According to DFT-PBEsol, alpha-quartz SiO2 has a cell volume V (Z = 3) of 115.3 Å³ and a volume per atom of 12.81 Å³.
According to DFT-r2SCAN, CdSn3O7 (space group P-1) has a cell volume (22 atoms) of 276.1 Å³.